Compound & Symmetry & Case & Functional & Remark & Result \\
\hline
TaPdAu2 & P21/m & - & DFT-r2SCAN & - & number of 5d electrons per tantalum atom in filled states 3.9; Ta 5d-band center vs. E$_F$ (occupied states) -2.76 eV; number of 4d electrons per palladium atom in filled states 9.2; Pd 4d-band center vs. E$_F$ (occupied states) -3.35 eV; number of 5d electrons per gold atom in filled states 9.6; Au 5d-band center vs. E$_F$ (occupied states) -4.93 eV \\
SrFeTeO$_6$ & P-31c & - & r2SCAN+U & - & Pugh's ratio B/G 2.21; v$_l$ 5.68 km s⁻¹; transverse sound velocity 3.02 km s⁻¹; average sound velocity 3.37 km s⁻¹; characteristic Debye temperature Θ 419 K; minimal lattice thermal conductivity (k$_{min}$) 1.1 W/m·K \\
CsCdIrCl$_6$ & P312 & on the lattice of CsMgIrCl6 & DFT (LDA) & - & calculated E$_{gap}$ 2.20 eV \\
rock-salt CaS & Fm-3m & Li$_\text{Ca}$ defect & r2SCAN with HSE06 band edges & further charges may be stable & E$_{ZPL}$ (electron capture, initial charge 0) 2.95 eV; reorganisation energy λ for electron capture by a centre of charge 0 0.46 eV; average phonon energy ⟨ħω⟩ for electron trapping at a defect of charge 0 33 meV; Huang–Rhys factor (lower bound) for electron capture in the 0 charge state 13.8; classical electron capture barrier ΔE$_b$ (initial charge 0) 3.34 eV; PL peak position for radiative electron capture by the 0 charge state 2.49 eV \\
W$_5$N$_6$ & P6$_3$/mcm & (10-12) surface plane & DFT-r2SCAN & - & workfunction 4.00 eV \\
Bi$_4$(P$_2$Se$_6$)$_3$ & P-1 & N$_\text{Se}$ defect, site 2i at 0.3 0.19 0.24 & r2SCAN+rVV10 with HSE06 band edges & further charges may be stable & FWHM at 300 K of the luminescence from electron capture by a centre of charge 0 0.43 eV \\
Zr$_6$InAl & P4/mmm & - & DFT-r2SCAN & - & lightness (L*) 80; CIELAB a* -2; CIE b* 1; chroma C* 2 \\
Pd$_7$P$_3$ & R-3 & - & DFT-r2SCAN & - & reflectivity (450 nm) 41 %; reflectivity (550 nm) 49 %; reflectivity (633 nm) 55 %; reflectivity (650 nm) 55 % \\
Sr$_2$Ru$_3$O$_{10}$(100) [C2/m]/AlGa$_3$N$_4$(010) [Cm] [wurtzite (11-20)] interface & - & - & r2SCAN+rVV10 & - & minimum atom–atom distance between film and substrate 1.78 Å; potential step due to the interface dipole -1.50 eV \\
Sr$_3$CaCu$_4$O$_8$ & Pmmm & (001) surface plane, CuO-terminated, with SrO, CuO and CaO beneath, from the bulk band edges & DFT-HSE06 & - & CBM depth below vacuum 4.16 eV \\
Sr$_2$Pt$_4$AgSb$_3$ & P-4m2 & - & DFT-r2SCAN & - & crystal density 10.4 g/cm^3 \\
Tl$_3$InAt$_4$ & I4/mmm & - & r2SCAN shifted to the HSE06 gap+SOC & - & calculated onset–gap separation (E$_{onset}$ − E$_{gap}$) 0.26 eV; photon energy at which the direct absorption coefficient reaches 10 μm⁻¹ 1.96 eV; 589 nm absorption coefficient due to k-conserving transitions 17 per μm; maximum theoretical PV efficiency for a 0.5-micrometer-thick absorber (direct absorption only) 23.6 % \\
Rb2MgTe2 & Ibam & at 300 K & r2SCAN+rVV10 & - & median heat-carrier MFP 12 nm; κ-weighted median phonon speed 1.3 km s⁻¹; median τ of heat-carrying phonons 7.3 ps \\
Rb$_4$ZrS$_4$ & P4$_2$/nmc & - & r2SCAN+rVV10 & - & energy above the hull (EAH) 9 meV atom⁻¹; cohesive energy 4.00 eV/atom; crystal density 3.04 g/cm^3 \\
Ba$_2$Mg$_3$F$_{10}$ & C2/m & Al$_\text{Mg}$ defect, site 4i at 0.32 0 0.98 & r2SCAN with HSE06 band edges & - & number of unpaired electrons in the +1 charge state 0.00; number of unpaired electrons in the 0 charge state 1; number of unpaired electrons in the -1 charge state 0.00 \\
Rb2Y2PuS6 & C2/m & - & r2SCAN+rVV10 shifted to the HSE06 gap & - & refractive index approximately perpendicular to (001) at a wavelength of 589 nm 2.07; index of refraction at 589 nm along a principal axis tilted 32° from a 2.31; index of refraction at 33° to the b-axis for a wavelength of 589 nm 2.37 \\
Pd17Se15 & Pm-3m & - & DFT-r2SCAN & - & rms atomic displacement of palladium per Cartesian direction at 0 K 0.040 Å; rms atomic displacement of selenium per Cartesian direction at 0 K 0.039 Å \\
YMg14Cu & P-6m2 & - & DFT-r2SCAN & - & number of 4d electrons per yttrium atom in filled states 3.2; Y 4d-band center vs. E$_F$ (occupied states) -1.13 eV; number of 3d electrons per copper atom in filled states 9.9; Cu 3d-band center vs. E$_F$ (occupied states) -2.71 eV \\
CaBi$_2$O$_5$ & Cmcm & - & HSE06+SOC & - & Seebeck coefficient S$_c$ of the undoped material at 300 K -3 μV/K; Seebeck coefficient S$_c$ of the undoped material at 600 K -5 μV/K; Seebeck coefficient S$_c$ of the undoped material at 900 K -7 μV/K \\
amorphous In54Al25W12Zn9 oxide & - & - & r2SCAN+rVV10 & a learned potential made the glass & vibrational specific heat (harmonic, T = 100 K) 0.173 J/g·K; vibrational specific heat (harmonic, T = 150 K) 0.252 J/g·K; vibrational specific heat (harmonic, T = 200 K) 0.315 J/g·K; vibrational specific heat (harmonic, T = 250 K) 0.364 J/g·K; vibrational specific heat (harmonic, T = 300 K) 0.399 J/g·K; vibrational specific heat (harmonic, T = 400 K) 0.447 J/g·K \\
Ag$_7$PS$_6$ & P2$_1$3 & V$_\text{S}$ defect, site 4a at 0.97 0.97 0.97, in the growth that favours it most & r2SCAN with HSE06 band edges & - & formation energy with the Fermi level at midgap 0.78 eV \\
Cu$_2$ScO$_4$ & C2/c & (110) surface plane, terminated by a half layer of Cu, with ScO beneath, from the bulk band edges & DFT-HSE06 & - & surface ionization potential 7.91 eV \\
Sc3Pd2Au2 & C2/m & - & DFT-r2SCAN & - & ε″ (interband, 0.5 eV) 74; ε″ (interband, 0.75 eV) 49; ε″ (interband, 1 eV) 40; ε″ (interband, 1.25 eV) 20; ε″ (interband, 1.5 eV) 16; ε″ (interband, 2 eV) 12 \\
Li$_2$Cu$_2$TeO$_6$ & C2/m & - & DFT-r2SCAN & without LO-TO splitting & highest phonon wavenumber at q = 0 (without LO–TO splitting) 686 cm^-1 \\
ScIrGa2 & Cmcm & - & DFT-r2SCAN & - & nearest-neighbour bond length d(Ir–Ga) 2.54 Å; nearest-neighbour bond length d(Sc–Ir) 2.75 Å \\
MgCr$_2$F$_{12}$ & P-1 & - & r2SCAN+U+rVV10 & - & electric field gradient V$_{zz}$ at Mg -0.36 ×10²¹ V/m²; EFG asymmetry (Mg) 0.33; magnitude of the Mg quadrupole coupling constant 1.75 MHz; maximum magnesium nuclear quadrupole resonance (NQR) frequency 0.515 MHz; electric field gradient V$_{zz}$ at Cr 10.3 ×10²¹ V/m²; EFG asymmetry (Cr) 0.67 \\
Zr$_2$InC & R3m & - & DFT-PBEsol & - & lowest zone-centre optic mode frequency (negative when imaginary) 82.19 cm^-1; phonon-limited basal-plane resistivity at 300 K 11.13 micro-ohm cm; c-axis resistivity due to electron-phonon scattering at 300 K 76.60 micro-ohm cm; dimensionless electron–phonon coupling λ$_{el}$-ph 0.172; electronic mean free path at T = 300 K 14.42 nm \\
CrCoRuSi & F-43m & - & r2SCAN+SOC & - & orbital contribution to the Cr magnetic moment with spins oriented along the a axis -0.010 Bohr magnetons; orbital contribution to the Co magnetic moment with spins oriented along the a axis 0.026 Bohr magnetons; orbital contribution to the Ru magnetic moment with spins oriented along the a axis 0.019 Bohr magnetons \\
P2N7H12Br & P-1 & - & r2SCAN+rVV10 & - & stiffness coefficient c$_{11}$ 18.9 GPa; stiffness coefficient c$_{12}$ 11.5 GPa; stiffness coefficient c$_{13}$ 12.5 GPa; stiffness coefficient c$_{22}$ 30.4 GPa; stiffness coefficient c$_{23}$ 15.3 GPa; stiffness coefficient c$_{33}$ 39.4 GPa \\
C$_{12}$H$_{12}$Cl$_4$N$_2$O$_2$U & P-1 & - & r2SCAN+rVV10 & - & electric field gradient V$_{zz}$ at N 1.65 ×10²¹ V/m²; EFG asymmetry (N) 0.82; magnitude of the N quadrupole coupling constant 0.814 MHz; maximum nitrogen nuclear quadrupole resonance (NQR) frequency 0.777 MHz; electric field gradient V$_{zz}$ at U 74.9 ×10²¹ V/m²; EFG asymmetry (U) 0.09 \\
Lu$_2$Sn$_2$O$_7$(110) [Fd-3m]/Cu$_2$GeS$_3$(010) [Cc] interface & - & - & r2SCAN+rVV10 with HSE06 band edges & - & VBO (Lu$_2$Sn$_2$O$_7$ − Cu$_2$GeS$_3$) -2.06 eV; CBO (Lu$_2$Sn$_2$O$_7$ − Cu$_2$GeS$_3$) 1.16 eV \\
Au$_5$AgSb & P4/mmm & -3% biaxial strain in the (100) plane & DFT-PBEsol & - & electronic density of states near the Fermi level (within about 0.2 eV) 0.384 states/eV per atom; elastic strain energy 8.932 meV atom⁻¹; ⟨σ$_∥$⟩ (tension positive) -2.686 GPa \\